When Tc6CoGe (P-6m2) is calculated with PBEsol, harmonic, the lowest optical phonon at Γ (negative if imaginary) by PBEsol is 56 cm⁻¹, the highest phonon at Γ without the LO shift by PBEsol is 256 cm⁻¹, the lowest phonon among the waves that double the cell (negative if imaginary) by PBEsol is 73 cm⁻¹, the most imaginary phonon (negative, or 0 if there is none) by PBEsol is 0 cm⁻¹, the top of the phonon spectrum by PBEsol is 278 cm⁻¹ and the mean phonon frequency by PBEsol is 187 cm⁻¹.
We ran r2SCAN on AsBiO4 (No. 15) and found that its net moment is 0.00 μB/atom.